Calculated properties

compound	symmetry	method	result
Tb2O(SeO3)2	P42/ncm, #138	r2SCAN meta-GGA	ω_max 828 cm-1; ⟨ωph⟩ 348 cm-1; Debye characteristic temperature from the first moment of the phonon spectrum 667 K; width of the largest phonon bandgap 40 cm-1; zero-point energy correction 64.7 meV per atom; specific heat at constant volume at 298 K 0.360 J/(g K)
Pt(SO4)2	C2/m, #12	r2SCAN+rVV10	ω_max 1386 cm-1; frequency of the highest longitudinal optical (LO) mode at the Γ point 1384 cm-1; ⟨ωph⟩ 520 cm-1; Debye characteristic temperature from the first moment of the phonon spectrum 998 K; width of the largest phonon bandgap 224 cm-1; zero-point energy correction 96.8 meV per atom